Crystal; Space group; Method; Unit cell volume (16 atoms) [Å³]; Volume per atom [Å³]
lanthanum chloride (LaCl3); Fm-3m, #225; LDA; 335.3; 20.96